DFT results

orthorhombic EuPd3In3 (Pmmn) / PBE+U (remark: another spin order may be lower) / total magnetic moment: 7.13 μB/formula unit
ScAlCO (P63mc) / r²SCAN+rVV10 / total magnetic moment: 0.00 μB/formula unit
YMn2Al2B (P4/mmm) / r²SCAN (remark: the magnetic order is undecided) / total magnetic moment: 0.00 μB/formula unit
monoclinic PbCu2CdSeS3 (Cm) / r²SCAN / total magnetic moment: 0.00 μB/formula unit
tetragonal Co2NiCu (I4/mmm) / TPSS (remark: another spin order may be lower) / total magnetic moment: 3.87 μB/formula unit
lacunar spinel GaV4Se8 (F-43m) / r²SCAN0 / total magnetic moment: 7.00 μB/formula unit
tetragonal UIr2Si2 (P4/nmm) / HSE06 (remark: not the ground state) / total magnetic moment: 2.33 μB/formula unit
orthorhombic CsMg2Zn2P3 (Pmmm) / r²SCAN / total magnetic moment: 0.00 μB/formula unit
Ba2CaCu2HgO6 (P4/mmm) / r²SCAN / total magnetic moment: 0.00 μB/formula unit
tetragonal Pr2NiO4 (I4/mmm) / r²SCAN (remark: 4f moments left out) / total magnetic moment: 0.00 μB/formula unit
orthorhombic Y3BO3N2 (Pmmm) / r²SCAN / total magnetic moment: 0.00 μB/formula unit
monoclinic Cs2NiCrCl6 (C2/m) / r²SCAN+U (remark: the magnetic order is undecided) / total magnetic moment: 2.0 μB/formula unit
hexagonal TaMoSe2S2 (P-6m2) / r²SCAN+D4 (remark: the magnetic order is undecided) / total magnetic moment: 0.67 μB/formula unit
monoclinic Th2Tc3Co (C2/m) / r²SCAN / total magnetic moment: 0.00 μB/formula unit
Bi4PtBr4 (C2/m) / r²SCAN+D4 / total magnetic moment: 0.00 μB/formula unit
RbGdSiS4 (P21) / PBE+U (remark: other calculations of this phase find no net moment) / total magnetic moment: 7.0 μB/formula unit
Y6Ge5Te (Cmcm) / r²SCAN / total magnetic moment: 0.00 μB/formula unit
tetragonal CaRuGeH (P4/nmm) / r²SCAN / total magnetic moment: 0.00 μB/formula unit
orthorhombic Sr23YZr4O32 (Cmmm) / r²SCAN0 / total magnetic moment: 0.00 μB/formula unit
monoclinic CaLaMnNbO6 (P21) / r²SCAN+U / total magnetic moment: 0.00 μB/formula unit
tetragonal MnCo5 (P4/mmm) / LDA (remark: doubtful) / total magnetic moment: 4.73 μB/formula unit
YZrCu4 (P4/mmm) / r²SCAN / total magnetic moment: 0.00 μB/formula unit
hexagonal Gd2RhAs2 (P63/mmc) / r²SCAN / total magnetic moment: 0.00 μB/formula unit
tetragonal Li2MgZnP2 (I-42d) / r²SCAN / total magnetic moment: 0.00 μB/formula unit